formula; space group; functional; result
O12Sc2WY4; P1; DFT (PBEsol); "volume of the conventional unit cell 239.8 Å³; number of atoms in the cell 19; volume per atom 12.62 Å³"
MgSe2Zn; P4/mmm; BEEF-vdW; "volume of the conventional unit cell 82.24 Å³; number of formula units Z 1; volume per atom 20.56 Å³"
Bi3Se3Te; P21/m; r2SCAN+rVV10; "unit-cell volume 451.8 Å³; number of atoms in the cell 14"
Pt2Re2SeTe7; P3m1; rVV10; "cell volume V 317.9 Å³; number of formula units Z 1"